First-principles data

monoclinic Rb2Ge2O5 [C2/c]
functional: HSE06
unit cell volume: 1356 Å³
number of formula units Z: 8

CoPt3Si8 [Pm-3m]
functional: HSE06
conventional cell volume: 178.6 Å³
number of atoms in the cell: 12
volume per atom: 14.89 Å³

cubic KLaNbTiO6 [F-43m]
functional: r2SCAN+D3(BJ)-ATM
unit cell volume: 495.6 Å³
number of atoms in the cell: 40

tetragonal CoPtGeSi [P4mm]
functional: PBEsol
volume of the unit cell: 53.88 Å³
number of atoms in the cell: 4
volume per atom: 13.47 Å³

tetragonal K2CuAlP2 [P4_2/m]
functional: HSE06
volume of the unit cell (12 atoms): 305.4 Å³

orthorhombic SnCN2H5Cl3 [Amm2]
functional: PBE+D3
unit cell volume (24 atoms): 394.6 Å³
volume per atom: 16.44 Å³

monoclinic YPaSe4 [C2/m]
functional: r2SCAN+rVV10
unit cell volume: 361.7 Å³
number of formula units Z: 2

PuPtIn [P-62m]
functional: r2SCAN
cell volume (Z = 3): 202.0 Å³

monoclinic SnGeSi [C2]
functional: PBEsol
unit-cell volume (Z = 4): 302.5 Å³

monoclinic Na2CoGeO4 [Pc]
functional: r2SCAN+U
volume of the conventional unit cell (Z = 2): 213.6 Å³

orthorhombic Si2GeO6 [C222]
functional: LDA
unit-cell volume: 261.8 Å³
number of formula units Z: 2

HfTa2W3C6 [P4/mmm]
functional: r2SCAN
unit cell volume (Z = 1): 130.8 Å³

wurtzite AlP [P63mc]
functional: PBE
unit cell volume (4 atoms): 83.45 Å³

SrAg2GeSe4 [I222]
functional: HSE06
cell volume (16 atoms): 416.6 Å³

tetragonal TaWGeSi3 [P4mm]
functional: PBEsol
unit cell volume: 85.43 Å³
number of atoms in the cell: 6

MnTe [P63/mmc]
functional: PBEsol
unit cell volume (4 atoms): 84.58 Å³
volume per atom: 21.15 Å³

RuGa2 [P4/mmm]
functional: PBEsol
volume of the conventional unit cell: 49.66 Å³
number of formula units Z: 1

cubic C [Fd-3m]
functional: LDA
unit-cell volume (8 atoms): 43.92 Å³
volume per atom: 5.490 Å³

TiGeO4 [Cmmm]
functional: WC
unit cell volume (12 atoms): 121.0 Å³
volume per atom: 10.09 Å³

BaHfSe3 [P-1]
functional: PET-OMat-S (machine-learned potential)
conventional cell volume (10 atoms): 300.1 Å³

cubic Ca2ZrFeO6 [Fm-3m]
functional: PBE
cell volume V (Z = 4): 480.5 Å³

HfZrSbAs [P-3m1]
functional: PET-OMat-S (machine-learned potential)
volume of the conventional unit cell (16 atoms): 356.4 Å³

ZrCo2Be2 [I4/mmm]
functional: r2SCAN
unit cell volume: 119.3 Å³
number of atoms in the cell: 10
volume per atom: 11.93 Å³

Ta4BTe5 [C2/m]
functional: r2SCAN
cell volume: 462.2 Å³
number of formula units Z: 2